Simulation summary

| Compound | Space group | Functional | Result |
|---|---|---|---|
| orthorhombic perovskite SrTcO3 | Pnma | DFT (PBE) | cell volume V 251.0 Å³; number of formula units Z 4 |
| monoclinic CuGaCl4 | C2/m | MACE-MPA-0+D3(BJ) (machine-learned potential) | cell volume V (Z = 2) 268.5 Å³; volume per atom 22.37 Å³ |